{"compound": "monoclinic Mn₂PdBi₂", "space_group": "Cm, No. 8", "method": "r2SCAN+rVV10", "magnetic moment per formula unit [μB]": 3.83}
{"compound": "orthorhombic TiMnGa₂", "space_group": "Cmmm, No. 65", "method": "DFT (r2SCAN)", "remark": "another spin order may be lower", "total magnetic moment per formula unit [μB]": 2.69}
{"compound": "Rh2Au2Hg2Cd3", "space_group": "Cmmm", "method": "DFT-PBEsol", "total spin moment [μB per formula unit]": 0.00}
{"compound": "orthorhombic BaCu₂Te₂", "space_group": "Pnma, No. 62", "method": "DFT (r2SCAN)", "net moment per formula unit [μB]": 0.00}
{"compound": "triclinic RbLi₄Pb₂Cl₁₃", "space_group": "P1, No. 1", "method": "r2SCAN+rVV10", "magnetic moment per formula unit [μB]": 0.00}
{"compound": "tetragonal MgTlBi", "space_group": "P4/nmm, No. 129", "method": "r2SCAN+rVV10", "total magnetic moment per formula unit [μB]": 0.00}
{"compound": "monoclinic Ti₂MnS₆", "space_group": "C2/m, No. 12", "method": "DFT (r2SCAN)", "remark": "other calculations of this phase find no net moment", "total spin moment per formula unit [μB]": 3.00}
{"compound": "cubic Cr₄Ru₈BeSn₃", "space_group": "Pm3̄m, No. 221", "method": "DFT (LDA)", "remark": "not the ground state", "magnetic moment per formula unit [μB]": 6.29}
{"compound": "orthorhombic Y₂ScZn", "space_group": "Imm2, No. 44", "method": "DFT (r2SCAN)", "net moment [μB per formula unit]": 0.00}
{"compound": "NiTiMoO6", "space_group": "P-31c", "method": "r2SCAN+U", "total magnetic moment [μB/formula unit]": 0.00}
{"compound": "UFe2Al10", "space_group": "Cmcm", "method": "DFT (r2SCAN)", "remark": "the magnetic order is undecided", "net moment [μB/formula unit]": 0.00}
{"compound": "monoclinic RhNiGa₉", "space_group": "Pc, No. 7", "method": "DFT-PBE", "net moment [μB per formula unit]": 0.00}
{"compound": "monoclinic MnAl₂Se₂S₂", "space_group": "C2, No. 5", "method": "DFT (r2SCAN)", "magnetic moment per formula unit [μB]": 0.00}
{"compound": "orthorhombic LiTlSnO₄", "space_group": "Pmc2₁, No. 26", "method": "hybrid DFT (HSE06)", "magnetic moment [μB per formula unit]": 0.00}
{"compound": "orthorhombic La₃CrPbO₈", "space_group": "Cmcm, No. 63", "method": "DFT (r2SCAN)", "remark": "another spin order may be lower", "magnetic moment per formula unit [μB]": 1.00}
{"compound": "tetragonal Na₂Mn₂AsSb", "space_group": "P4mm, No. 99", "method": "DFT-PBE", "net magnetic moment [μB/formula unit]": 0.00}